crystal  symmetry  theory  result
LiAgAu2Ti2O6  C2/m, no. 12  r2SCAN  magnetic moment 0.00 μB/formula unit
NaMgSb  P4/nmm, no. 129  r2SCAN+rVV10  net moment 0.00 μB/formula unit
MoVS4  P-6m2, no. 187  PBE  total spin moment 0.72 μB per formula unit
double perovskite K2NaAlH6  -  r2SCAN  total magnetic moment 0.00 μB/formula unit